First-principles data

Compound; Symmetry; Case; Functional; Result
Mg2Rh2Ge3; C2/m; -; r²SCAN; formation energy -0.5 eV/atom
MgPd2PtO6; Cmmm; -; r²SCAN; "rms displacement at 298 K (Pt, a) 0.051 Å; rms displacement at 298 K (Pt, b) 0.049 Å; rms displacement at 298 K (Pt, c) 0.062 Å; rms displacement at 298 K (O, a) 0.068 Å; rms displacement at 298 K (O, b) 0.068 Å; rms displacement at 298 K (O, c) 0.072 Å"
C10H6Br6HgN2; C2/m; -; r2SCAN+rVV10; "gap slope with pressure -64.5 meV/GPa; calculated gap slope with log volume 0.90 eV; calculated least direct gap slope with log volume -0.35 eV; hydrostatic bulk modulus 14.0 GPa"
LiCuO; I4/mmm; Cu self-interstitial (Cu(i)), in the growth that favours it most; r2SCAN with HSE06 band edges; formation energy with Fermi level in mid gap 1.03 eV